| crystal | space group | functional | result |
|---|---|---|---|
| SrCo3O6 | C2/m | r2SCAN+U | conventional cell volume (20 atoms) 238.0 Å³ |
| O28Ta3TcThY11 | P1 | DFT-r2SCAN | unit cell volume 588.3 Å³; number of atoms in the cell 44; volume per atom 13.37 Å³ |
| AuBa2InO4 | P4/mmm | r2SCAN+rVV10 | unit-cell volume (8 atoms) 145.6 Å³ |
| CdNZr2 | R3m | DFT-r2SCAN | volume of the unit cell (hexagonal axes, 12 atoms) 210.6 Å³ |
| MgSi2B12 | Pbcm | DFT-r2SCAN | volume of the unit cell 565.2 Å³; number of formula units Z 4 |
| Ag4Hg3Se9Sn2 | P1 | r2SCAN+rVV10 | conventional cell volume 484.7 Å³; number of formula units Z 1; volume per atom 26.93 Å³ |
| CsLa2Ir2Si7 | Cmcm | DFT-r2SCAN | volume of the unit cell 1009 Å³; number of formula units Z 4 |
| CdZn3Se4 | P-43m | DFT-r2SCAN | conventional cell volume 193.4 Å³; number of atoms in the cell 8 |
| Bi3Mg3Rh8Y2 | P4/mmm | DFT-r2SCAN | cell volume V 277.6 Å³; number of atoms in the cell 16 |
| Nb2O8SrTi | C2/m | SevenNet-0 (machine-learned potential) | volume of the conventional unit cell 394.9 Å³; number of atoms in the cell 24 |
| Fe2NbPdTi2 | I4/mmm | DFT-PBEsol | unit-cell volume (Z = 4) 328.3 Å³ |
| IrInSn | F-43m | DFT-r2SCAN | unit cell volume 255.5 Å³; number of atoms in the cell 12; volume per atom 21.29 Å³ |
| Al2La2O11Sr3 | I4/mmm | DFT-r2SCAN | conventional cell volume 463.7 Å³; number of atoms in the cell 36 |
| SnGeSi14C4 | Pm | DFT-r2SCAN | volume of the unit cell (20 atoms) 336.3 Å³; volume per atom 16.82 Å³ |
| AlBiO6Sc2 | R32 | DFT-PBE | volume of the unit cell (hexagonal axes) 377.7 Å³; number of formula units Z 3 |
| CCr2MoN2 | P6_3/mmc | DFT-r2SCAN | unit cell volume 113.6 Å³; number of atoms in the cell 12 |
| Cd3PbSe4 | Pm-3m | PET-OMat-S (machine-learned potential) | unit cell volume 202.9 Å³; number of atoms in the cell 8 |
| Ge4Hf3Rh4Ti | Pm | DFT-HSE06 | cell volume V 191.9 Å³; number of atoms in the cell 12; volume per atom 15.99 Å³ |
| Sr2FeAl3O8 | P21 | r2SCAN+U | unit-cell volume 393.4 Å³; number of atoms in the cell 28 |
| AlAsGaN | Pmn2_1 | MACE-MPA-0 (machine-learned potential) | conventional cell volume 132.2 Å³; number of atoms in the cell 8; volume per atom 16.53 Å³ |
| Ni2YZn4 | I4/mmm | DFT-HSE06 | conventional cell volume 207.9 Å³; number of formula units Z 2 |
| Ba2Sn3 | Immm | DFT-PBE | unit cell volume 375.0 Å³; number of atoms in the cell 10 |
| MgBeGe2P4 | I-4 | DFT-PBEsol | unit cell volume 312.5 Å³; number of formula units Z 2 |
| Al3MnNi2 | P4/mmm | MACE-MPA-0 (machine-learned potential) | cell volume (6 atoms) 74.19 Å³; volume per atom 12.36 Å³ |
| Cu2Pt | P-3m1 | SevenNet-l3i5 (machine-learned potential) | cell volume V 40.27 Å³; number of formula units Z 1 |
| CdHgZn3Te5 | R3m | MACE-MPA-0 (machine-learned potential) | volume of the conventional unit cell (hexagonal axes) 976.0 Å³; number of atoms in the cell 30 |
| Ba4Pd4SeTe3 | Imm2 | GAM | unit cell volume 739.1 Å³; number of formula units Z 2; volume per atom 30.79 Å³ |
| CdZnTe2 | R3m | DFT-PBEsol | cell volume (hexagonal axes) 369.0 Å³; number of atoms in the cell 12; volume per atom 30.75 Å³ |
| SiSTe | P21/c | PET-OMAD-S+D3(BJ) (machine-learned potential) | volume of the conventional unit cell 309.3 Å³; number of atoms in the cell 12; volume per atom 25.78 Å³ |
| Ga3InP4 | P3m1 | TM | unit cell volume 170.5 Å³; number of formula units Z 1 |
| IrMnTaTi | F-43m | AM05 | volume of the conventional unit cell (16 atoms) 229.0 Å³ |
| CsWBr6 (cesium hexabromotungstate(V)) | I-4m2 | DFT-r2SCAN | volume of the unit cell (16 atoms) 622.1 Å³ |